Calculated properties

At the r2SCAN level, tetragonal LaO<sub>2</sub> in I4/mmm, tetragonal shows a cell volume V of 95.28 Å³ and a number of formula units Z of 2. According to r2SCAN, orthorhombic As<sub>3</sub>CaKNaTa in Pnma, orthorhombic has a volume of the conventional unit cell (Z = 4) of 752.9 Å³.